* rocksalt sodium fluoride: r2SCAN ρ$_{calc}$ 2.88 g/cm3, E$_{coh}$ per atom 3.93 eV/atom [observed: density = 2.79 g/cm³ (293 K), cohesive energy = 181.9 kcal/mol, or 3.944 eV per atom]
* RhPdH$_4$ in P4/mmm, #123: r2SCAN ρ$_{calc}$ 8.42 g/cm3, E$_{coh}$ per atom 3.16 eV/atom, D(E$_F$) 0.195 per eV per atom